Crystal	Symmetry	Case	Method	Remark	Result
MoSeTe/GaS heterobilayer	-	-	HSE06 with r2SCAN's spin-orbit shift	-	calculated bandgap of GaS 3.297 eV; calculated bandgap of MoSeTe 1.592 eV
ScHf2Co4Si4	C2/m	Hf_Co^0 center, 33-atom supercell, elemental reference states	HSE06	doubtful: it includes the strain energy of another functional's geometry	energy of formation 1.2 eV
FePd4Pt4	I4/mmm	-	r2SCAN	-	magnitude of the Fe spin magnetic moment with spin-orbit coupling 3.54 μ_B; magnitude of the Pd spin magnetic moment with spin-orbit coupling 0.29 μ_B; magnitude of the Pt spin magnetic moment with spin-orbit coupling 0.33 μ_B; net spin moment μS from a spin-orbit calculation 5.79 μB per formula unit
RbTlAg2Te2	P-3m1	-	PET-MAD-S 1.6 (machine-learned potential)	-	min. optical phonon freq. at Γ (imag. as negative) 39.85 1/cm
ZnSiF6	P-31c	-	r2SCAN	-	bulk-to-shear modulus ratio 1.28; longitudinal sound velocity 5.10 km s⁻¹; speed of sound (transverse waves) 3.15 km s⁻¹; Debye-averaged speed of sound 3.48 km s⁻¹; Debye temperature θD 470 K; lower limit of lattice thermal conductivity 1.3 W m⁻¹ K⁻¹
Sr2Cu2HgO2Se2	I4/mmm	-	r2SCAN	-	enthalpy of formation -1.3 eV atom⁻¹
Ba2Ag4Zn3Sn	P-4m2	-	r2SCAN	-	imaginary part of the interband dielectric function at 0.5 eV 84; imaginary part of the interband dielectric function at 0.75 eV 62; imaginary part of the interband dielectric function at 1 eV 40; imaginary part of the interband dielectric function at 1.25 eV 31; imaginary part of the interband dielectric function at 1.5 eV 32; imaginary part of the interband dielectric function at 2 eV 15
Sc2CuAl3	R-3m	-	r2SCAN	-	√⟨u²⟩ per Cartesian component for Sc at 298 K 0.077 angstrom; √⟨u²⟩ per Cartesian component for Cu at 298 K 0.089 angstrom; √⟨u²⟩ per Cartesian component for Al at 298 K 0.077 angstrom
BaPdAl	P2_13	-	r2SCAN	-	G-modulus 10.8 GPa; Young's modulus of elasticity 30.2 GPa; ν 0.39; density 5.40 g/cc; bulk modulus of elasticity 47.9 GPa; AU 0.04
BaBe2(BO3)2	Fddd	T/K = 600	r2SCAN	-	third-order force as a percentage of the second-order force for classical thermal displacements 18; percentage of the inverse lifetime of heat-carrying phonons due to four-phonon collisions 21; coherence contribution to lattice thermal conductivity in percent 32
ScAlCl6	C2	-	r2SCAN+rVV10	-	E_above_hull 12 meV atom⁻¹; E_coh per atom 4.15 eV atom⁻¹; density 2.47 g/cc
Cr2Ir	Fd-3m	biaxially strained by -0.5% in the (001) plane	PBEsol	-	atomic volume 12 Å³ per atom
scheelite-type CaZnF4	-	-	r2SCAN	-	net spin moment 0.0 μB per atom
Y2Zn5Si	P2_1/m	O_i^0 center, 32-atom supercell, elemental reference states	MACE-MPA-0 (machine-learned potential)	-	energy of formation -3.7 eV
a-Al0.63Hf0.16Zr0.16Si0.05Ox	-	-	r2SCAN with HSE06's shift	a learned potential made the glass	calculated Tauc gap 5.677 eV; refractive index at 633 nm 1.837
Au3InGaSb	P2_1/m	antimony-121 Mössbauer spectra	r2SCAN	-	chemical isomer shift of antimony with respect to InSb -2.94 mm/s; signed quadrupole coupling constant (QCC) of Sb -1.49 mm/s; electric field gradient Vzz at Sb 3.40 ×10²¹ V/m²; antimony electric field gradient (EFG) asymmetry parameter 0.18
SrMgAuGa	R3m	-	PBEsol	-	C33 33.00 GPa; C44 15.07 GPa; intraband plasma frequency ωp (isotropic average) 4.487 eV; ab-plane unscreened plasma frequency 5.085 eV; c-axis Drude plasma frequency 2.947 eV; directionally averaged resistivity–mean free path product 16.57 10⁻¹⁶ Ω m²
LaSeBr	P4/nmm	-	HSE06+D3	-	min. optical phonon freq. at Γ (imag. as negative) 61.73 1/cm
Na5VCl8	Cmmm	-	r2SCAN+U+rVV10	-	electron effective mass for density of states calculations 8.3 m_e; effective density of states in the conduction band at 300 K 6e+20 cm^-3; energy difference from the first conduction band to the next with the same spin 1.08 eV; energy of the opposite-spin conduction band minimum above the CBM 1.20 eV; hole effective mass mh* 7.6 m_e; hole DOS effective mass 5.5 m_e
CaLaCu2Si2Ge2	Amm2	1 + 1 superlattice	PBEsol	-	density of electronic states g(E) within roughly 0.4 eV on either side of the Fermi level 0.322 states/eV per atom
InSiP3	Pnma	-	r2SCAN	-	average In Bader charge 1.08 e; average Si Bader charge 2.06 e; average P Bader charge -1.04 e
Nb6AgPd3	Amm2	-	r2SCAN	-	Debye characteristic temperature from elastic data 325.9 K
SrCl2F8	I422	-	r2SCAN	-	average Sr Bader charge 1.77 e; average Cl Bader charge 1.25 e; average F Bader charge -0.53 e
CsRbSiTe2S	C2/m	-	HSE06	-	calculated minimum direct band gap 2.79 eV; calculated band gap with SOC 2.66 eV; calculated spin-orbit-corrected direct band-gap energy 2.66 eV
EuCo2As2	I4/mmm	(101) surface, ending in half a plane of Eu over Co	r2SCAN	-	local magnetic moment of the topmost Eu atoms 6.87 μ_B
CaMg2Bi2	P-3m1	Pm on Ca's site, in the growth that favours it most	r2SCAN+rVV10 with HSE06 band edges	further charges may be stable	ΔHf (EF = E_VBM + Eg/2) 0.11 eV
Sc2PdSi	Amm2	-	r2SCAN	-	average Bader volume per Sc atom 11.5 Å³; average Bader volume per Pd atom 26.3 Å³; average Bader volume per Si atom 25.1 Å³
Ba2MgBiSb	Cmc2_1	C_Bi center	r2SCAN+rVV10 with HSE06 band edges	-	zero-phonon transition energy for hole capture by the q = -1 defect 0.65 eV; dFC (hole capture, initial charge state -1) 0.47 eV; average phonon energy for hole capture in charge state -1 16 meV; Huang–Rhys factor (lower bound) for hole capture in the -1 charge state 30.1; ΔEb (classical, nonradiative hole capture, q = -1) 0.02 eV
TaTiS2Se2	-	2D slab	MS2	-	density of electronic states g(E) within roughly 0.2 eV on either side of the Fermi level 0.484 states/eV per atom; spin polarisation of the electronic states near the Fermi level 35.62 %; maximum atom-resolved spin moment 0.295 μ_B
CuAg5Zn2	Amm2	-	r2SCAN	-	unscreened Drude plasma frequency ħω_p 8.14 eV; unscreened plasma energy (minimum over polarisation directions) 7.62 eV; plasmonic figure of merit −ε′/ε″ at 633 nm 4.2; solar absorptance at zero transmittance 13 %; visible light transmission (VLT) through a 10 nm film 44 %; hyperbolic bandwidth 0.00 eV
Mg2CoIr5B2	P4/mbm	-	r2SCAN	-	net spin moment 0.0 μB per atom
Li2CuHgF8	C2/m	-	r2SCAN shifted to the HSE06 gap	-	refractive index in the long-wavelength limit 1.98; ion-clamped dielectric constant 3.91; refractive index at 589 nm 2.96; zero-frequency electronic birefringence Δn(0) 0.917; Δn at 589 nm 2.830; energy at which direct absorption first reaches 1 per micrometre 2.16 eV